{"formula": "SrCuO₂", "sg": "Cmcm", "xc": "r2SCAN meta-GGA", "thermal expansion at 300 K (a) [ppm/K]": 19.5, "thermal expansion at 300 K (b) [ppm/K]": 4.1, "thermal expansion at 300 K (c) [ppm/K]": 10.7}
{"formula": "chalcopyrite zinc germanium diarsenide", "sg": "I-42d", "xc": "r2SCAN meta-GGA", "thermal expansion at 300 K (a) [ppm/K]": 7.6, "thermal expansion at 300 K (b) [ppm/K]": 7.6, "thermal expansion at 300 K (c) [ppm/K]": 6.4}
{"formula": "Sr₆Ni₅O₁₅", "sg": "R32", "xc": "r2SCAN+U", "thermal expansion at 300 K (a) [ppm/K]": 13.0, "thermal expansion at 300 K (b) [ppm/K]": 13.0, "thermal expansion at 300 K (c) [ppm/K]": 9.1}
{"formula": "barium zinc oxide", "sg": "P3₁21", "xc": "r2SCAN meta-GGA", "thermal expansion at 300 K (a) [ppm/K]": 7.6, "thermal expansion at 300 K (b) [ppm/K]": 7.6, "thermal expansion at 300 K (c) [ppm/K]": 14.1}
{"formula": "calcite-type ScBO3", "sg": "R-3c", "experiment": "linear thermal expansion coefficient = 1.24 10⁻⁶/K (calcite type, in the basal plane, 298 K), linear thermal expansion coefficient = 9.72 10⁻⁶/K (calcite type, along c, 298 K)", "xc": "r2SCAN meta-GGA", "thermal expansion at 300 K (a) [ppm/K]": 1.6, "thermal expansion at 300 K (b) [ppm/K]": 1.6, "thermal expansion at 300 K (c) [ppm/K]": 12.2}